According to r²SCAN, a (100)-oriented surface of Mg₆RhAg (space group I4/mmm) (t_film = 6.8 Å) has an average nearest-neighbour interatomic distance of 2.773 Å, a slab thickness between the outermost nuclei of 4.897 Å and a shortest interatomic distance d_min of 2.590 Å.

According to r2SCAN+rVV10, C₁₄H₃₂I₄P₂Se₂ (space group P-1) has an electron effective mass mn* (density of states) of 14 mₑ, an effective DOS Nc (T = 300 K) of 1.2e+21 cm⁻³, a gap to the next-higher conduction band of 0.00 eV, a valence-band hole effective mass of 2.7 mₑ, a hole density-of-states effective mass of 5.6 mₑ and a NV (300 K) of 3.3e+20 cm⁻³.

At the HSE level, Cl at the O position in BaNb₂O₄ (space group Pbcm) (Wyckoff 4d, x = 0.48, y = 0.65, z = 0.25) shows a (0/+) thermodynamic transition level above the valence band edge of 0.58 eV, a donor ionization energy (0/+) of 0.88 eV, an acceptor ionization energy (-/0) of 0.66 eV and a (-/0) thermodynamic transition level below the conduction band edge of 0.80 eV.

At the r²SCAN level, Zr₃CoNiAuAl₃ (space group P-6) shows a net magnetization of 0.00 μB/atom.

According to LDA, Ge₂Si₇C (space group Cm) has a DOS near EF (about ±0.4 eV) of 0.056 states/eV per atom.

At the r2SCAN+rVV10 level, C₁₃H₉ClOS (space group P2₁) shows an elastic tensor component C44 of 11.6 GPa, an elastic tensor component C55 of 4.4 GPa, an elastic tensor component C66 of 4.0 GPa, an elastic tensor component C15 of 1.4 GPa, an elastic tensor component C25 of 1.4 GPa and an elastic tensor component C35 of 0.7 GPa.

According to r2SCAN+rVV10, Li₂MoTe₂ (space group R-3c) has a bulk elastic modulus of 31 GPa.

At the r²SCAN level, CaMg3 (space group P63/mmc) shows an interband ε2 at 0.5 eV of 143, an interband ε2 at 0.75 eV of 54, an interband ε2 at 1 eV of 25, an interband ε2 at 1.25 eV of 23, an interband ε2 at 1.5 eV of 13 and an interband ε2 at 2 eV of 7.5.

At the r²SCAN level, PdAgSn (space group P4/nmm) shows a perceptual lightness L* of 79, an a* coordinate in CIELAB color space of 5, a b* of 0.00 and a CIELAB chroma C* of 5.

At the r2SCAN+U+rVV10 level, CsAgFeCl₆ (space group C2) shows a hole effective mass along [010] of 17 mₑ and a mh* (4° from a) of 35 mₑ.

According to r2SCAN+U, MgMn₂O₄ (space group P1) has a computed min. direct gap of 0.86 eV.

At the BLYP level, Ba₂NF (space group R-3m) (under biaxial strain of +2.4% in the (0001) plane, other dimensions fixed) shows a computed band gap of 1.33 eV.

According to r²SCAN, Ca₆Ag₅Sb (space group Immm) has an elastic tensor component C11 of 73.7 GPa, an elastic tensor component C12 of 31.4 GPa, an elastic tensor component C13 of 23.8 GPa, an elastic tensor component C22 of 69.0 GPa, an elastic tensor component C23 of 25.6 GPa and an elastic tensor component C33 of 69.4 GPa.

At the r²SCAN level, Ti at the Si position neighboring a Si-on-C antisite in 4H-SiC shows a (+/3+) thermodynamic transition level above the valence band edge of -0.21 eV, a (0/+) thermodynamic transition level above the valence band edge of 0.36 eV and an acceptor ionization energy (-/0) of 2.56 eV.

According to HSE, MgAs₂S₄ (space group C2/m) has a computed band gap of 1.07 eV.

According to r2SCAN+rVV10, Cs₂Hg₂GeI₄ (space group I4/mmm) has a number of 5p electrons per cesium atom in filled states of 6.0, a band center ε_5p − E_VBM of occupied Cs states of -8.31 eV, a number of 5d electrons per mercury atom in filled states of 10, a band center ε_5d − E_VBM of occupied Hg states of -6.14 eV, a number of 4s electrons per germanium atom in filled states of 1.9 and a band center ε_4s − E_VBM of occupied Ge states of -7.25 eV.

At the r²SCAN level, ReRh₃Be₁₆Al₄ (space group P-43m) shows an electrical resistivity at 300 K of 31.4 μΩ·cm.

According to r²SCAN, NbCuZnAl (space group Pmmm) has a perceptual lightness L* of 70, an a* coordinate in CIELAB color space of 0.00, a b* of -2 and a CIELAB chroma C* of 2.

At the HSE level, YAgSn₂S₄ (space group P2/m) shows a computed min. direct gap of 1.34 eV, a computed band gap with SOC of 1.10 eV and a computed minimum vertical band gap in the presence of SOC of 1.31 eV.

At the r2SCAN+U shifted to the HSE06 gap level, Co₃O₃(PO₄) (space group R3m) shows a photon energy at which the direct absorption coefficient reaches 1 μm⁻¹ of 2.97 eV, a computed optical absorption onset relative to Eg of 0.05 eV, a photon energy at which the direct absorption coefficient reaches 10 μm⁻¹ of 3.29 eV, a direct optical absorption coefficient α at λ = 589 nm of 0.00 per μm and a η_max of an ideal 0.5 μm thick solar cell (direct transitions only) of 5.0 %.

At the r2SCAN+rVV10 level, Ra₂Cu₂PuS₅ (space group C2/m) shows an average QTAIM charge of Ra of 1.51 e, an average QTAIM charge of Cu of 0.48 e, an average QTAIM charge of Pu of 1.87 e and an average QTAIM charge of S of -1.17 e.

According to r²SCAN, SrScIn₄O₈ (space group R3m) has a Re(ε) at 633 nm of 1.8 and an imaginary relative permittivity (2nk) at 633 nm of 0.69.

At the r²SCAN level, Sc10Ge6C (space group P-31m) shows a number of 2p electrons per carbon atom in filled states of 3.5 and a carbon 2p band centre (filled states only, Fermi level at zero) of -2.51 eV.

According to HSE06 with spin–orbit coupling, conduction-band electrons in KAg₂PS₄ (space group I-42m) has a maximum PF/τ at 600 K with a Seebeck coefficient of at least 100 μV/K in magnitude of 5.7 ×10¹⁰ W/(m K² s) and a maximum PF/τ at 900 K with a Seebeck coefficient of at least 100 μV/K in magnitude of 11 ×10¹⁰ W/(m K² s).

According to r²SCAN, Ba₃ZnSi₂ (space group P2₁/c) has an elastic tensor component C11 of 31.6 GPa, an elastic tensor component C12 of 25.2 GPa, an elastic tensor component C13 of 17.1 GPa, an elastic tensor component C22 of 38.2 GPa, an elastic tensor component C23 of 18.5 GPa and an elastic tensor component C33 of 45.4 GPa.

According to dielectric-dependent PBE0, the gallium nitride–amorphous Sc₀.₇Al₀.₃O₁.₅ interface (remark: a learned potential made the glass) has a computed band-gap energy of the gate insulator of 6.297 eV.

At the r²SCAN level, Rb2CdO2 (space group P-62m) shows a ΔHf of -1.00 eV atom⁻¹.

At the r2SCAN with spin–orbit coupling level, conduction-band electrons in In₂SeS₂ (space group I4₁md) shows a Seebeck coefficient at 300 K and a carrier concentration of 1e+18 cm⁻³ of -332 μV/K, a Seebeck coefficient at 300 K and a carrier concentration of 1e+19 cm⁻³ of -150 μV/K and a Seebeck coefficient at 300 K and a carrier concentration of 1e+20 cm⁻³ of -42 μV/K.

According to r2SCAN+rVV10, C₁₅H₁₇NO₃ (space group P2₁) has a computed min. direct gap of 4.46 eV.

At the HSE06 with spin–orbit coupling level, mobile holes (h⁺) in 2H-WS₂ (space group P6₃/mmc) shows a Seebeck coefficient at 900 K and a carrier concentration of 1e+18 cm⁻³ of 586 μV/K, a Seebeck coefficient at 900 K and a carrier concentration of 1e+19 cm⁻³ of 389 μV/K, a Seebeck coefficient at 900 K and a carrier concentration of 1e+20 cm⁻³ of 205 μV/K and a Seebeck coefficient at 900 K and a carrier concentration of 1e+21 cm⁻³ of 85 μV/K.

According to HSE, ZnTiN₂ (space group P3m1) has a ΔHf of -0.92 eV atom⁻¹.

At the G0W0 from r2SCAN level, ZrSi₂O₆ (space group C2/c) (start: r²SCAN) shows a minimum direct G0W0 band gap (r2SCAN starting point) of 8.43 eV and a direct QP gap minus fundamental QP gap (G_0W_0 from r2SCAN) of 0.14 eV.